With LDA, we obtain for ZrTiS4 (space group Imma, #74) a volume of the unit cell of 476.0 Å³ and a number of atoms in the cell of 24.
Calculations on Ca24Mg7ZnO32 (space group Fmmm) with r2SCAN0 yield a volume of the conventional unit cell of 3213 Å³, a number of atoms in the cell of 256 and a volume per atom of 12.55 Å³.
With rigid-ion Morse (force field), we obtain for TiO2-II (space group Pbcn, #60) a conventional cell volume (Z = 4) of 124.9 Å³.
With PBE, we obtain for A-type Pr2O3 (space group P-3m1, #164) a unit cell volume of 76.48 Å³ and a number of formula units Z of 1.
With PBEsol, we obtain for NbS (space group I41md, #109) a cell volume of 120.9 Å³, a number of formula units Z of 4 and a volume per atom of 15.11 Å³.
Calculations on LiFe2TiO6 (space group P1) with r2SCAN+U yield a cell volume V of 99.20 Å³ and a number of formula units Z of 1.
Calculations on AuAg (space group I41/amd, #141) with PBEsol+D3(BJ) yield a unit-cell volume of 129.2 Å³, a number of atoms in the cell of 8 and a volume per atom of 16.15 Å³.
With r2SCAN, we obtain for Rb3Al2(PO4)3 (space group Cmc21) a unit cell volume of 1307 Å³ and a number of formula units Z of 4.